Crystal & Space group & Theory & Result \\
\hline
TaFeRuGa & F-43m & DFT-r2SCAN & first moment of the normalized tantalum partial phonon density of states 152 cm^-1; first moment of the normalized iron partial phonon density of states 234 cm^-1; first moment of the normalized ruthenium partial phonon density of states 211 cm^-1; first moment of the normalized gallium partial phonon density of states 193 cm^-1 \\
rock-salt barium oxide & - & DFT-r2SCAN & first moment of the normalized barium partial phonon density of states 94 cm^-1; first moment of the normalized oxygen partial phonon density of states 223 cm^-1 \\